Computed values

| compound | space group | system | theory | remark | result |
|---|---|---|---|---|---|
| orthorhombic ordered Sr₀.₅Ca₀.₅ZrO₃ | Cmmm, no. 65 | mobile electrons | HSE06+SOC | - | S (600 K, doping 1e+18 cm⁻³) -591 uV/K; S (600 K, doping 1e+19 cm⁻³) -394 uV/K; S (600 K, doping 1e+20 cm⁻³) -207 uV/K; S (600 K, doping 1e+21 cm⁻³) -68 uV/K |
| monoclinic V₃TeI₄Cl₃ | Cm, no. 8 | - | r²SCAN+U+rVV10 | - | volume per atom 29.4 Å³/atom |
| orthorhombic Nb₄W₃Al | Pmmm, no. 47 | - | WC | - | DOS within ~0.2 eV of E_F 0.561 states/eV per atom |
| orthorhombic AgBiSBr₂ | Cmcm, no. 63 | - | r²SCAN+rVV10 | - | bulk elastic modulus 44 GPa |
| tetragonal Mn₅SiB₂ | I4/mcm, no. 140 | single tin impurity atom | r²SCAN | it replaces Si | solution energy at the solubility limit 1.97 eV; volume change 12.7 Å³ per solute atom; μ_solute -0.1 μB |
| x-Ca₂SiO₄ | - | - | r²SCAN | - | bulk modulus divided by modulus of rigidity 2.98; speed of longitudinal sound waves 6.25 km s⁻¹; sound velocity v_T (shear mode) 3.01 km s⁻¹; Debye sound velocity v_D 3.38 km s⁻¹; θ_Debye 416 K; minimum lattice thermal conductivity 1.2 W m-1 K-1 |
| triclinic C₁₈H₁₈SiSn | P1̄, no. 2 | - | r²SCAN+rVV10 | - | E_f 0.06 eV atom⁻¹ |
| tetragonal SrZnAsF | P4/nmm, no. 129 | - | HSE06, with r²SCAN's spin-orbit correction | - | calculated bandgap of the PV cell absorber 1.42 eV |
| 4H-SnS₂ | P6₃mc, no. 186 | at 300 K | r²SCAN+rVV10 | - | median v_g of heat-carrying phonons along the direction of lowest κ 1.5 km s⁻¹; median relaxation time of heat-carrying phonons along the lowest-κ direction 57 ps |
| tetragonal Hf₅AuZn₄ | P4/mmm, no. 123 | - | r²SCAN | - | bulk elastic modulus 131 GPa |
| monoclinic Rb₂ZrCl₂I₄ | C2/m, no. 12 | +1% biaxial strain in the (001) plane | PBEsol | - | volume per atom 37.3 Å³/atom |
| SnGeO4 | Cmmm | electrons | HSE06+SOC | - | max. power factor/τ (T = 300 K) 2.0 ×10¹⁰ W/(m K² s); max. power factor/τ (T = 600 K) 5.7 ×10¹⁰ W/(m K² s); max. power factor/τ (T = 900 K) 10 ×10¹⁰ W/(m K² s) |
| rhombohedral YCuSc₄S₈ | R3m, no. 160 | - | r²SCAN | - | largest component of the Pockels tensor 4.48 pm/V; (n³r)_max 83.2 pm/V; maximum electro-optic figure of merit n³r/ε (ε along the field) 6.00 pm/V |
| monoclinic PtAsTe₄ | C2/m, no. 12 | - | r²SCAN+rVV10 | - | unscreened Drude ħω_p 5.78 eV; lowest bare plasma energy over all polarisations 4.80 eV; first (lowest) plasmon energy 18.48 eV; localized surface plasmon resonance quality factor −ε_1/ε_2 at 633 nm 0.70; solar absorptance at zero transmittance 28 %; daylight transmittance of a 10 nm film 18 % |
| cubic Pb₂FeBiO₆ | Fm3̄m, no. 225 | - | HSE06 | - | net magnetic moment μ 0.50 μB/atom |
| monoclinic PbC₁₀N₂H₈Br₂ | C2/m, no. 12 | - | r²SCAN+rVV10 | - | 6p-projected electron count per Pb site in the occupied bands 1.1; centroid of the occupied Pb 6p PDOS (E_VBM = 0) -2.43 eV; 2p-projected electron count per C site in the occupied bands 2.8; centroid of the occupied C 2p PDOS (E_VBM = 0) -5.25 eV; 4p-projected electron count per Br site in the occupied bands 5.5; centroid of the occupied Br 4p PDOS (E_VBM = 0) -1.57 eV |